First-principles data

- cobalt tin germanide Co3Sn2Ge2 (Immm, No. 71): r²SCAN+rVV10 density of electronic states g(E) within roughly 0.2 eV on either side of the Fermi level 0.364 states/eV per atom, spin polarization P close to the Fermi level 16.76 %, largest local magnetic moment (spin contribution) 1.033 μ_B